First-principles data

According to DFT (r2SCAN), Y4CN in Imma has a Tc using a Morel–Anderson pseudopotential μ* of 0.10 of 0.11 K and a Tc using a Morel–Anderson pseudopotential μ* of 0.16 of 0.00 K.